Calculated properties

We ran DFT-LDA on a sheet of SnSSe (space group C2/c) (3 layers) (remark: doubtful) and found that its mean electron mass is 0.37 electron masses. We ran HSE06 hybrid DFT on Li2SrSnO4 (space group I-42m) and found that its calculated band gap is 4.53 eV. When tetragonal ScRh2Pt (space group P4/mmm, tetragonal) is calculated with DFT (PBEsol), the elastic Debye temperature is 408.0 K. When trigonal BaMnIrO6 (space group P312, trigonal) is calculated with r2SCAN meta-GGA, the mean field temperature is 570 K, the Curie Weiss temperature is -634 K, the magnon bandwidth is 112 meV, the fastest magnon speed is 35 km/s and the slowest magnon speed is 9.2 km/s. We ran r²SCAN+rVV10 with HSE06 band edges on P-4m2 HgCdTe2(100) [zincblende (110)] on F-43m AgI(110), fit 2 (remark: not checked against measurements) and found that its valence offset (film less substrate) is 0.61 eV and its conduction offset (film less substrate) is -1.23 eV. We ran HSE06 hybrid DFT on monoclinic Cu2ZnSiSTe3 (space group Cm, monoclinic) and found that its mean distance from Cu to its 4 nearest neighbours is 2.520 Å. When Rb2LiNiF6 (space group I4/mmm) is calculated with r²SCAN+U, the site moments (Ni) is 0.93 μB. When Er(0001) (P6_3/mmc) grown on Si2CN4(100) (Aea2) is calculated with r²SCAN+rVV10, the shortest distance across is 2.21 Å and the interface dipole is -0.63 eV. We ran HSE06 hybrid DFT on the (010) surface of triclinic Ag3FeF8 (space group P1, triclinic) (F-terminated, with F and 2 Ag beneath, from the bulk band edges) and found that its surface electron affinity is 6.26 eV. When ZrNb3 (space group Cmcm) is calculated with r2SCAN meta-GGA, the field gradient Vzz (Zr) is -1.54 ×10²¹ V/m², the field gradient's asymmetry (Zr) is 0.82, the quadrupole coupling size (Zr) is 6.55 MHz and the highest NQR line (Zr) is 1.79 MHz. We ran r2SCAN meta-GGA on BaNi2Ga (space group P63/mmc) and found that its colour CIELAB (L*) is 75, its colour CIELAB (a*) is -1, its colour CIELAB (b*) is 0.00 and its colour CIELAB (C*) is 1. We ran r2SCAN meta-GGA on orthorhombic Fe2IrCu (space group Cmmm, orthorhombic) and found that its plasma frequency is 4.11 eV, its rms Fermi velocity is 4.12 ×10⁵ m/s, its resistivity times mean free path is 12.9 ×10⁻¹⁶ Ω m², its lowest plasma frequency is 2.20 eV, its highest plasma frequency is 4.89 eV and its resistivity times mean free path along best axis is 9.44 ×10⁻¹⁶ Ω m². We ran r²SCAN shifted to the HSE06 gap on cubic Cs2NaAmF6 (space group Fm-3m, cubic) and found that its onset of direct absorption at 10 per μm is 7.66 eV, its direct absorption at 589 nm is 0.00 per μm and its efficiency of an ideal solar cell 0.5 μm thick by direct absorption is 0.2 %. When Ce2RhIr (space group P21/m) is calculated with r2SCAN meta-GGA, the calculated band gap with spin-orbit coupling is 0.00 eV. When rhombohedral Ca2P2Se6 (space group R-3, rhombohedral) (for T = 300 K) is calculated with r²SCAN+rVV10, the frequency below which heat is carried (50%) is 36 cm-1 and the frequency below which heat is carried (90%) is 98 cm-1. When cubic SrSn3Cl8 (space group Pm-3m, cubic) is calculated with r²SCAN with spin–orbit coupling, the valence split off energy is 0.002 eV, the valence spin splitting is 0.00 meV, the valence spin splitting coefficient α is 0.00 eV Å, the conduction spin splitting is 0.00 meV and the conduction spin splitting coefficient α is 0.00 eV Å.